Calculated properties

According to r2SCAN+rVV10, LaCuZn3 (Cmcm) has an elongation of the equilibrium shape of 1, a flatness of the equilibrium shape of 1.02, a share of the equilibrium shape on its main form of face of 26 %, a mean surface energy of the equilibrium shape of 1.277 J/m², a formation energy of a 5 nm particle of -0.108 eV per atom and a sphericity of the equilibrium shape of 0.96.
At the r2SCAN level, D03 triiron silicide shows an elongation of the equilibrium shape of 1, a flatness of the equilibrium shape of 1, a mean surface energy of the equilibrium shape of 2.218 J/m², a formation energy of a 5 nm particle of -0.013 eV per atom and a sphericity of the equilibrium shape of 0.97.
At the r2SCAN+rVV10 level, Cu2SnTe3 (Imm2) shows an elongation of the equilibrium shape of 1.02, a flatness of the equilibrium shape of 1.01, a share of the equilibrium shape on its main form of face of 33 %, a mean surface energy of the equilibrium shape of 0.45 J/m², a formation energy of a 5 nm particle of -0.049 eV per atom and a sphericity of the equilibrium shape of 0.94.
At the r2SCAN+rVV10 level, CsLiGa2Te2Se2 (P21/m) shows an elongation of the equilibrium shape of 1, a share of the equilibrium shape on its main form of face of 32 %, a mean surface energy of the equilibrium shape of 0.29 J/m², a formation energy of a 5 nm particle of -0.832 eV per atom and a sphericity of the equilibrium shape of 0.89.
At the r2SCAN level, TiFeNi6 (P4/mmm) shows an elongation of the equilibrium shape of 1, a flatness of the equilibrium shape of 1, a mean surface energy of the equilibrium shape of 2.46 J/m², a formation energy of a 5 nm particle of -0.043 eV per atom and a sphericity of the equilibrium shape of 0.94.
According to r2SCAN, B6Ba7O18Sn (R-3) has an elongation of the equilibrium shape of 1.07, a flatness of the equilibrium shape of 1, a share of the equilibrium shape on its main form of face of 42 %, a mean surface energy of the equilibrium shape of 0.78 J/m², a formation energy of a 5 nm particle of -2.822 eV per atom and a sphericity of the equilibrium shape of 0.931.
At the r2SCAN level, TiNb7 (I4/mmm) shows an elongation of the equilibrium shape of 1, a flatness of the equilibrium shape of 1.01, a share of the equilibrium shape on its main form of face of 30 %, a mean surface energy of the equilibrium shape of 2.24 J/m², a formation energy of a 5 nm particle of 0.333 eV per atom and a sphericity of the equilibrium shape of 0.96.
At the r2SCAN level, La6Pd13Zn4 (Im-3m) shows an elongation of the equilibrium shape of 1, a flatness of the equilibrium shape of 1, a mean surface energy of the equilibrium shape of 1.212 J/m², a formation energy of a 5 nm particle of -0.640 eV per atom and a sphericity of the equilibrium shape of 0.98.
According to r2SCAN, Bi3Ga5O12 (P1) has an elongation of the equilibrium shape of 1.11 and a flatness of the equilibrium shape of 1.08.
According to r2SCAN+rVV10, AuClIn2S3 (R-3m) has an elongation of the equilibrium shape of 1, a flatness of the equilibrium shape of 1.02, a share of the equilibrium shape on its main form of face of 41 %, a mean surface energy of the equilibrium shape of 0.47 J/m², a formation energy of a 5 nm particle of -0.630 eV per atom and a sphericity of the equilibrium shape of 0.94.